When ordered Ba0.5Sr0.25Ca0.25 [Pmmm] is calculated with DFT (r2SCAN), the plasma frequency ωp is 2.15 eV, the rms band velocity at the Fermi level is 3.83 ×10⁵ m/s, the product of electrical resistivity ρ and carrier mean free path λ is 43.2 ×10⁻¹⁶ Ω m², the lowest free-carrier plasma energy is 1.99 eV, the highest plasma frequency ωp in any direction is 2.44 eV and the ρ0λ along the best axis is 32.7 ×10⁻¹⁶ Ω m².
We ran DFT (r2SCAN) on InAu6Zr2 [C2/m] and found that its plasma frequency ωp is 3.62 eV, its rms band velocity at the Fermi level is 5.70 ×10⁵ m/s, its product of electrical resistivity ρ and carrier mean free path λ is 22.7 ×10⁻¹⁶ Ω m², its lowest free-carrier plasma energy is 3.24 eV, its highest plasma frequency ωp in any direction is 4.10 eV and its ρ0λ along the best axis is 17.5 ×10⁻¹⁶ Ω m².
When MnAu6Zn5 [P2/m] is calculated with DFT (r2SCAN), the plasma frequency ωp is 6.64 eV, the rms band velocity at the Fermi level is 9.94 ×10⁵ m/s, the product of electrical resistivity ρ and carrier mean free path λ is 11.7 ×10⁻¹⁶ Ω m², the lowest free-carrier plasma energy is 6.05 eV, the highest plasma frequency ωp in any direction is 7.45 eV and the ρ0λ along the best axis is 9.65 ×10⁻¹⁶ Ω m².
When Ag4Mg8Sr [I4/mmm] is calculated with DFT (r2SCAN), the plasma frequency ωp is 5.13 eV, the rms band velocity at the Fermi level is 6.65 ×10⁵ m/s, the product of electrical resistivity ρ and carrier mean free path λ is 14.0 ×10⁻¹⁶ Ω m², the lowest free-carrier plasma energy is 5.10 eV, the highest plasma frequency ωp in any direction is 5.15 eV and the ρ0λ along the best axis is 13.8 ×10⁻¹⁶ Ω m².
We ran DFT (r2SCAN) on Ga2Zn3Mg2 [C2/m] and found that its plasma frequency ωp is 6.68 eV, its rms band velocity at the Fermi level is 11.0 ×10⁵ m/s, its product of electrical resistivity ρ and carrier mean free path λ is 12.9 ×10⁻¹⁶ Ω m², its lowest free-carrier plasma energy is 4.71 eV, its highest plasma frequency ωp in any direction is 7.73 eV and its ρ0λ along the best axis is 10.2 ×10⁻¹⁶ Ω m².
We ran DFT (r2SCAN) on InZn7Y2 [P-4m2] and found that its plasma frequency ωp is 5.75 eV, its rms band velocity at the Fermi level is 7.36 ×10⁵ m/s, its product of electrical resistivity ρ and carrier mean free path λ is 11.7 ×10⁻¹⁶ Ω m², its lowest free-carrier plasma energy is 5.30 eV, its highest plasma frequency ωp in any direction is 5.97 eV and its ρ0λ along the best axis is 10.9 ×10⁻¹⁶ Ω m².
When Fe3Pt [Fm-3m] is calculated with DFT (r2SCAN), the plasma frequency ωp is 6.25 eV, the rms band velocity at the Fermi level is 5.70 ×10⁵ m/s, the product of electrical resistivity ρ and carrier mean free path λ is 9.96 ×10⁻¹⁶ Ω m² and the current spin polarization is 77 %.
We ran DFT (r2SCAN) on AlAuAgMg [F-43m] and found that its plasma frequency ωp is 7.85 eV, its rms band velocity at the Fermi level is 13.2 ×10⁵ m/s and its product of electrical resistivity ρ and carrier mean free path λ is 10.9 ×10⁻¹⁶ Ω m².